melt-quenched amorphous HfSiOxNy (Hf:Si = 57:43, O:N = 88:12) | r²SCAN+rVV10 (remark: a learned potential made the glass) | material density: 6.57 g/cm3